Computed values

At the PBEsol level, SSiZr3 (Cmcm) shows a mean atomic volume of 18.8 Å³/atom.
At the r2SCAN level, AlAuCu (Ama2) shows a ρλ figure of merit along the worst transport axis of 12.2 ×10⁻¹⁶ Ω m².
According to r2SCAN, Na3VOS3 (Cmc21) has an elastic stiffness C44 of 12.4 GPa, an elastic stiffness C55 of 15.0 GPa and an elastic stiffness C66 of 9.0 GPa.
According to r2SCAN+rVV10 with HSE06 band edges, I4/mmm Pt2Si(100) on top of Fm-3m RbI(100) (remark: this method failed a lab check: a barrier's change between two metals on one substrate) has a barrier height Φ_Bn of 1.98 eV and a barrier height Φ_Bp of 2.62 eV.
At the PET-OMat-S (machine-learned potential) level, FeSiY (P4/nmm) shows a lowest optical-branch frequency at the BZ center (negative for an imaginary mode) of 128.2 1/cm.
At the PBEsol level, GeSiSn (P3m1) (biaxially strained by +1% in the (0001) plane) (remark: without LO-TO splitting) shows a highest optical phonon frequency at Γ of 444 1/cm.
According to r2SCAN, Ca2ZnIn3 (Cm) has a reflectivity (450 nm) of 61 %, a reflectivity (550 nm) of 61 %, a reflectivity (633 nm) of 60 % and a reflectivity (650 nm) of 59 %.
According to r2SCAN, Fe6In6Y (Immm) has a minimum Fe–Fe interatomic distance of 2.66 Å, a shortest Fe–In bond length of 2.75 Å and a shortest Y–In bond length of 3.07 Å.
According to PBEsol, Ag2As2CaLa (P-3m1) (lattice parameters set to CaLaPd2As2 values) has a product of resistivity and electron mean free path along the c direction of 45.30 10⁻¹⁶ Ω m².
According to r2SCAN, Cr2GaN2V (Cmcm) has a mean atomic volume of 10.8 Å³/atom.
At the r2SCAN+U+rVV10 shifted to the HSE06 gap level, Cl6MnRbSb (P312) shows a threshold energy for direct absorption of 1 per micrometer of 4.34 eV, a calculated absorption onset relative to the band gap of 0.01 eV, a threshold energy for direct absorption of 10 per micrometer of 4.41 eV, a direct optical absorption coefficient α at λ = 589 nm of 0.00 per μm and a limiting efficiency of a 0.5-micrometre-thick solar cell based on the direct absorption spectrum of 0.0 %.
At the HSE06+BSE level, Cl2H8HgN4 (C2/m) shows an E_b (lowest direct exciton) of 0.886 eV, a spectral reflectance at 589 nm of 9.862 % and a refractive index at 589 nm of 1.916.
At the r2SCAN level, Au3Cu (Pm-3m) (under +3.6% shear between [110] and [001]) (remark: without LO-TO splitting) shows a highest optical phonon frequency at Γ of 164 1/cm.
According to HSE06, a v_Cl^0 center in AsClNbO5Rb (P4/nmm) (36-atom supercell) has a calculated largest eigenvalue gap in the neighborhood of the Fermi level of 3.763 eV, a calculated HOMO-LUMO energy gap ΔE_HL of 1.156 eV, a net spin magnetisation per cell of 1 μ_B and a maximum local spin moment of 0.426 μ_B.
According to HSE06, BaErAuSe3 (Cmcm) (remark: 4f levels left out) has a calculated band gap E_g of 1.92 eV.
According to r2SCAN, AgAlCdS3 (Cm) has a lowest optical-branch frequency at the BZ center (negative for an imaginary mode) of 37.55 1/cm.
At the r2SCAN+U+rVV10 level, Na3MoCl6 (P-31c) (at 300 K) shows a Λ_median of heat-carrying phonons of 16 nm, a median group speed of heat-conducting phonon modes of 1.6 km/s and a median phonon scattering time for heat-carrying modes of 9.1 ps.
According to r2SCAN, CuMo2Rh (P4/mmm) has a formation energy per atom of 0.09 eV atom⁻¹.
At the r2SCAN level, Ca2S3Sr (P-3m1) (at 300 kelvin) shows a cubic anharmonic force as a percentage of the harmonic force at classical thermal displacements of 18, a percent of heat-carrying phonon scattering due to four-phonon processes of 11 and a percentage contribution of tunneling to thermal conductivity of 2.
According to r2SCAN, Fe9Ge (C2) has a largest atom-resolved magnetic moment of 2.90 μ_B, a J_s of 2.33 T, an absolute spin polarisation at the Fermi level of 35 % and a lowest energy among non-FM spin configurations, referenced to FM of 105 meV per magnetic atom.
According to r2SCAN+DMFT at 600 K with a fixed double counting, paramagnetic, with an assumed rate for phonons, Ni8Pd (I4/mmm) (double counting: fixed, bands: r2scan, kelvin: 600) (remark: with mostly assumed scattering) has a DMFT resistivity at 600 K of 23 μΩ cm.
According to r2SCAN, Mn4Ni15Ta (P4/mmm) has a shortest Mn–Ni bond length of 2.49 Å, a minimum Ni–Ni interatomic distance of 2.50 Å and a shortest Ta–Ni bond length of 2.53 Å.
At the PBEsol level, BaGePdSi2 (I4mm) shows a lowest optical-branch frequency at the BZ center (negative for an imaginary mode) of 111.8 1/cm, a ρ_ab (phonon-limited, 300 K) of 18.03 μΩ cm, a c-axis electron-phonon resistivity at 300 K of 39.06 μΩ cm, an electron-phonon coupling strength λ of 0.465 and an electron mean free path λ (300 K) of 7.794 nm.
According to r2SCAN, Ce3S6ThY2 (C2/m) has an occupied Th 5f band center relative to the Fermi level of -2.28 eV, a S 3p orbital occupancy per atom of 4.5 and an occupied S 3p band center relative to the Fermi level of -5.07 eV.
At the r2SCAN + SOC level, Re4Si7 (Cm) (remark: The undoped crystal's own electrons and holes change the coefficient by 10 μV/K or more up to 10¹⁹ per cm³ at 300 K, up to 10²⁰ at 600 K and up to 10²⁰ at 900 K, and the second set's often at heavier doping and lower temperature too. Those values, of which some even have their sign reversed, hang on the overlap, and on giving electrons and holes the same relaxation time. HSE06 gives these bands a gap of 0.25 eV) shows a S (undoped, τ ∝ 1/DOS, 300 K) of 16 μV K⁻¹, a S (undoped, τ ∝ 1/DOS, 600 K) of 17 μV K⁻¹ and a S (undoped, τ ∝ 1/DOS, 900 K) of 25 μV K⁻¹.
At the PBEsol level, Rh2W (I4/mmm) shows a mean atomic volume of 14.2 Å³/atom.
At the r2SCAN level, O6RhSr3Zn (R-3c) shows an abs(C_Q) for Zn of 10.4 MHz, a frequency of the uppermost Zn NQR line of 3.13 MHz, an EFG tensor eigenvalue V_zz for Rh of -8.00 ×10²¹ V/m², a Rh quadrupolar asymmetry parameter η_Q of 0.00, an EFG tensor eigenvalue V_zz for O of 6.38 ×10²¹ V/m² and an O quadrupolar asymmetry parameter η_Q of 0.53.
According to r2SCAN, Sc6MnSn2 (P-62m) has an average Bader charge of Sc of 1.29 e, an average Bader charge of Mn of -3.11 e and an average Bader charge of Sn of -2.33 e.
According to r2SCAN, the (001) surface of Sc8Te3 (C2/m) (outermost layer Te, subsurface Sc and ScTe) has an electron work function of 3.80 eV.
At the r2SCAN with HSE06 band edges level, a Ge_N center in Ge2N6Sr5 (C2/c) (Wyckoff site 8f, x = 0.22, y = 0.07, z = 0.44, chemical potentials fixed by the decomposition phases) (remark: further charges may be stable) shows an E_f(q = 0, E_F = E_VBM) of 2.55 eV and an E_f(q = -1, E_F = E_VBM) of 4.20 eV.
At the r2SCAN+SOC level, GeSi4Sn3 (Pmm2) (biaxially strained by +1.6% in the (010) plane) shows a calculated band gap E_g of 0.00 eV.
At the r2SCAN level, LiIr5Be6 (Immm) shows an average Bader charge of Li of 0.84 e, an average Bader charge of Ir of -2.08 e and an average Bader charge of Be of 1.59 e.